Simulation summary

r2SCAN gives GaAlO3 (gallium aluminum oxide) [R3] a cell volume (hexagonal axes, 30 atoms) of 286.0 Å³.